Simulation summary

MgAl2GeN4 (I-4)
functional: DFT (PBEsol)
bulk modulus: 181 GPa

Al₄GaN₅ (Immm)
functional: r2SCAN+D3(BJ)-ATM
static εr: 20.9